First-principles data

Hg$_{6}$SeTe$_{5}$ (P2, No. 3), iodine atom occupying a tellurium lattice site ($\mathrm{I_{Te}}$) (site 1 of 3), 1 in 10; HSE06; calculated maximum bandgap in the neighbourhood of the Fermi energy 0.533 eV; calculated ε(lowest unoccupied) − ε(highest occupied) 0.000 eV
Zr$_{2}$Al$_{2}$O$_{7}$ glass, interstitial nitrogen atom ($\mathrm{N_{i}}$); HSE06 (remark: this method missed its lab check; a learned potential made the glass); spread (1σ) across sites of the vertical defect level above E$_{v}$ for charge 0 to +1 0.40 eV; spread (1σ) across sites of the vertical defect level above E$_{v}$ for charge 0 to -1 0.44 eV; spread (1σ) across sites of the vertical defect level above E$_{v}$ for charge -1 to 0 0.21 eV; spread (1σ) across sites of the vertical defect level above E$_{v}$ for charge -2 to -1 0.19 eV; spread (1σ) across sites of the vertical defect level above E$_{v}$ for charge -2 to -3 0.10 eV; spread (1σ) across sites of the vertical defect level above E$_{v}$ for charge -3 to -2 0.34 eV
Sr4Fe3InO12 (Im-3m); r2SCAN+U; net magnetization 0.55 μB per atom
Li5CrBr4Cl4 (Cmmm); r2SCAN+U; largest sphere-integrated spin magnetic moment 2.82 μ_B
Hf$_{3}$Fe$_{8}$Ga (R3m, No. 160); r2SCAN; local magnetic moment on Ga -0.10 μ_B
La$_{5}$Si$_{3}$O$_{13}$ (P6$_{3}$/m, No. 176); r2SCAN; calculated E$_{g}$ (direct) 0.32 eV
GeSb (C2/m, No. 12); HSE06; calculated E$_{g}$ 0.41 eV
TiTaZn4 (Pmmm); r2SCAN; orbital-resolved DOS at E$_{F}$ for Ti 3d (eV⁻¹ per Ti atom) 1.45; orbital-resolved DOS at E$_{F}$ for Ta 5d (eV⁻¹ per Ta atom) 0.83; orbital-resolved DOS at E$_{F}$ for Zn 3d (eV⁻¹ per Zn atom) 0.019
CuScS$_{2}$ (P3m1, No. 156), copper vacancy defect ($\mathrm{Vac_{Cu}}$); HSE06; (0/−) charge transition level above the VBM 0.03 eV; (0/−) charge transition level below the CBM 1.86 eV
W$_{2}$TeSe$_{3}$ (P$\bar{6}$m2, No. 187); r2SCAN+rVV10; B/G 1.34; longitudinal sound velocity v$_{L}$ 3.26 km s⁻¹; transverse acoustic velocity 1.99 km s⁻¹; mean sound speed 2.20 km s⁻¹; Debye characteristic temperature 234 K; minimum lattice thermal conductivity 0.52 W m-1 K-1
CuInSiS$_{4}$ (I$\bar{4}$, No. 82), magnesium atom occupying an indium lattice site ($\mathrm{Mg_{In}}$), in the growth that favours it most; r2SCAN with HSE06 band edges (remark: further charges may be stable); charge-state 0 formation energy (E$_{F}$ at the VB maximum) 1.08 eV; charge-state -1 formation energy (E$_{F}$ at the VB maximum) 1.61 eV
Zr$_{2}$PdS$_{4}$ (I4$_{1}$/amd, No. 141), neutral sulfur vacancy defect ($\mathrm{Vac_{S}}$), 28-atom cell; MS0; calculated ε(lowest unoccupied) − ε(highest occupied) 0.000 eV
Zr–Ba–O–N glass (34.8 at.% Zr, 3.9 at.% Ba, 36.8 at.% O and 24.5 at.% N); r2SCAN+rVV10 (remark: a learned potential made the glass); phonon heat capacity C$_{v}$(100 K) in the harmonic approximation 0.169 kJ/(kg K); phonon heat capacity C$_{v}$(150 K) in the harmonic approximation 0.258 kJ/(kg K); phonon heat capacity C$_{v}$(200 K) in the harmonic approximation 0.327 kJ/(kg K); phonon heat capacity C$_{v}$(250 K) in the harmonic approximation 0.377 kJ/(kg K); phonon heat capacity C$_{v}$(300 K) in the harmonic approximation 0.413 kJ/(kg K); phonon heat capacity C$_{v}$(400 K) in the harmonic approximation 0.458 kJ/(kg K)
Sc$_{4}$C$_{2}$ON (I$\bar{4}$m2, No. 119); r2SCAN; CIE L* 63; CIELAB red-green coordinate a* -2; CIELAB yellow-blue coordinate b* 4; chroma (C*$_{ab}$) 5
RbAlUS4 (P-1); r2SCAN+rVV10 shifted to the HSE06 gap; calculated E$_{onset}$ − E$_{g}$ 0.00 eV; optical absorption edge at 10 μm⁻¹ (direct transitions only) 3.59 eV; α at 589 nm (direct transitions only) 0.00 per μm; ideal solar conversion efficiency of a 0.5 micron thick PV cell without phonon-assisted absorption 14.9 %
Co$_{3}$Ir$_{2}$ (C2/m, No. 12); r2SCAN; C44 161 GPa; C55 80.0 GPa; C66 141 GPa; C15 41.5 GPa; C25 8.4 GPa; C35 -14.8 GPa
AgGaP$_{2}$Se$_{4}$S$_{2}$ (C2, No. 5); HSE06+D3(BJ); calculated E$_{g}$ 1.65 eV
Lu$_{2}$CAt$_{2}$ (P$\bar{3}$m1, No. 164), at 600 K; r2SCAN+rVV10; frequency at which the normalised accumulated lattice thermal conductivity reaches 50% 38 cm-1; frequency at which the normalised accumulated lattice thermal conductivity reaches 90% 103 cm-1
Ta$_{8}$Co$_{2}$AlGa (P422, No. 89); r2SCAN+rVV10+SOC; average DOS within approximately ±0.4 eV of the Fermi level 0.758 states/eV per atom
LaYGeS (R3m, No. 160); r2SCAN+rVV10; shortest Y–Ge bond length 2.90 angstrom; shortest Y–S bond length 2.90 angstrom; shortest La–Ge bond length 2.99 angstrom
InGa$_{2}$Sb$_{2}$P (Cmc2$_{1}$, No. 36); PBEsol; bulk modulus B$_{0}$ 55 GPa
Ti$_{7}$Mn$_{2}$ (C2/m, No. 12), +1.6% biaxial strain in the (001) plane, other dimensions held; r2SCAN; average DOS within approximately ±0.2 eV of the Fermi level 0.925 states/eV per atom; energy relative to the unstrained structure 7.549 meV per atom; average in-plane normal stress (+ tensile, − compressive) 5.018 GPa
LaZnPO (P4/nmm, No. 129), (101) slab, outermost layer La, subsurface ZnO, from the bulk band edges; r2SCAN; VBM depth below vacuum 2.90 eV
Mg3SnTe4 (P2/c); r2SCAN+rVV10; calculated E$_{g}$ (direct) 1.36 eV; calculated E$_{gap}$ with SO coupling 0.65 eV
Ta$_{2}$WCu (Fm$\bar{3}$m, No. 225); SevenNet-0 (machine-learned potential); min. optical phonon freq. at Γ (imag. as negative) 64.48 cm-1
TbOF (R-3m); r2SCAN; terbium 5d occupation number per atom 1.1; DOS-weighted average of E − E$_{VBM}$ over occupied Tb 5d states -2.52 eV; oxygen 2p occupation number per atom 4.9; DOS-weighted average of E − E$_{VBM}$ over occupied O 2p states -1.15 eV; fluorine 2p occupation number per atom 5.6; DOS-weighted average of E − E$_{VBM}$ over occupied F 2p states -3.97 eV
CaCo$_{2}$SbN (Cmcm, No. 63); r2SCAN; average Ca Bader charge 1.46 e; average Co Bader charge 0.16 e; average Sb Bader charge -0.39 e; average N Bader charge -1.39 e
AlPb2TaO6 (Fm-3m); PBEsol; bulk modulus B$_{0}$ 188 GPa
double perovskite Sr$_{2}$SmSbO$_{6}$; r2SCAN shifted to the HSE06 gap; principal refractive index at 589 nm (axis nearly normal to the ab plane) 1.90; refractive index n along [010] at λ = 589 nm 1.91; index of refraction at 8° to the a-axis for a wavelength of 589 nm 1.91
Mg$_{5}$GaAl$_{2}$ (Cmcm, No. 63); r2SCAN; shortest Mg–Ga bond length 2.79 angstrom; shortest Ga–Al bond length 2.80 angstrom; shortest Mg–Al bond length 2.98 angstrom
YRu$_{4}$Sb$_{12}$ (Im$\bar{3}$, No. 204); r2SCAN; EFG asymmetry (Sb) 0.44; abs(C$_{Q}$) for Sb 253 MHz; highest ν$_{NQR}$(Sb) 73.4 MHz
FeTh$_{2}$Se$_{5}$ (C2/c, No. 15); r2SCAN; specific heat capacity at constant volume c$_{V}$ (T = 298 K) 0.211 kJ/(kg K)